Crystal; Symmetry; Functional; Remark; Magnetic moment per formula unit [μB]
InKO6Ti2; Pmc2_1; r²SCAN+U; -; 0.00
CaGd3Y4N8; I4/mmm; r2SCAN; -; 20.01
1T-titanium(IV) telluride; -; r²SCAN+D4; -; 0.00
Fe2NiSn3; Cmmm; r2SCAN; other calculations of this phase find no net moment; 4.67
V7Pd; I4/mmm; r2SCAN; -; 0.00
Ag5ZnBeAl5Te12; C2; HSEsol; -; 0.00
SnVS4; R3m; r²SCAN+D3(BJ); another spin order may be lower; 1.01
Cu7STl; P4/nmm; r²SCAN+rVV10; -; 0.00
Co2CuNi3; P4/mmm; r2SCAN; -; 5.64
Bi2Ni6O9; P-3; r²SCAN+U; -; 0.00
Ca3S4Sr; Cmmm; HSEsol; -; 0.00
Au2Cu3Ti; Pmm2; r2SCAN; -; 0.30
LaTeSO6; C2/m; r²SCAN+rVV10; -; 0.00
Ti3RhCu; I4mm; r2SCAN; -; 0.00
potassium hexafluoroyttrate; P2_1/c; PBE; -; 0.00
CoIn; Pm-3m; r²SCAN+SOC; another spin order may be lower; 0.77
Ag2ZnSiTeS3; Cm; r2SCAN; -; 0.00
indium digermanate; P2_1/c; r²SCAN+rVV10; -; 0.00
Mn2Co4GaGe; R-3m; r2SCAN; -; 9.29
Bi2CaGe2; Pbcm; r2SCAN; -; 0.00
In2Pd3RhSm2; Pn-3m; PBE; 4f moments left out; 0.00
Nb4Te2O13(TeO3); P21; r²SCAN+D4; -; 0.00
BaCs2O4Si; P2_1/c; r2SCAN; -; 0.00
Ge2Mn2Y; Fmmm; PBEsol; another spin order may be lower; 3.93